Computed values

| formula | space group | case | method | remark | result |
|---|---|---|---|---|---|
| triclinic C10H12P2O4 | P-1 | external pressure of 2 GPa | SOGGA11 | - | directionally averaged hole effective mass (harmonic mean) 2.096 mₑ |
| monoclinic Ca6Te2Se3 | C2/m | - | WC | doubtful: the gap is so narrow that the bands may be inverted | directionally averaged hole effective mass (harmonic mean) 1.410 mₑ |
| tetragonal cesium rubidium lithium telluride CsRbLi2Te2 | P4mm | - | AM05 | - | directionally averaged hole effective mass (harmonic mean) 0.742 mₑ |
| monoclinic KSeO2H | P2_1/m | - | LDA | doubtful | directionally averaged hole effective mass (harmonic mean) 2.280 mₑ |
| monoclinic C2H6Hg2O6S2 | C2/c | external pressure of 4.5 GPa | HSE06+D3(BJ) | doubtful | directionally averaged hole effective mass (harmonic mean) 1.340 mₑ |
| B2 BaS | - | external pressure of 6 GPa | r2SCAN | doubtful | directionally averaged hole effective mass (harmonic mean) 0.464 mₑ |
| monoclinic calcium magnesium sulfide CaMg2S3 | C2/c | - | PBEsol | - | directionally averaged hole effective mass (harmonic mean) 0.511 mₑ; Hill shear modulus 46.56 GPa; Young's modulus E in the Hill approximation 114.5 GPa; maximum zone-centre vibrational frequency of the computational cell 329.7 1/cm; total energy with respect to the Immm-ordered phase -1.399 meV/atom; isotropic Poisson ratio (VRH) 0.230 |
| rhombohedral Cd3ZnS3Te | R3m | - | PBEsol | - | directionally averaged hole effective mass (harmonic mean) 0.242 mₑ; Hill shear modulus 18.80 GPa; Young's modulus E in the Hill approximation 50.91 GPa; elastic tensor component C11 86.45 GPa; elastic tensor component C12 43.47 GPa |
| tetragonal calcium bismuth oxide Ca4Bi2O | I4/mmm | +4.5% biaxial (100) strain at constant perpendicular cell length | AM05 | - | directionally averaged hole effective mass (harmonic mean) 0.145 mₑ |
| Zn2Sb2O7 | C2/m | +1.2% uniaxial strain along [001] | AK13 | - | directionally averaged hole effective mass (harmonic mean) 3.333 mₑ |
| tetragonal lithium aluminum selenide LiAlSe2 | I-42d | uniaxial strain ∥ [100]: -0.8% | TASK | - | directionally averaged hole effective mass (harmonic mean) 0.690 mₑ |
| triclinic Li2InScSSe3 | P1 | same cell size and shape as Li2InAlSSe3 | r2SCAN | doubtful | directionally averaged hole effective mass (harmonic mean) 1.022 mₑ |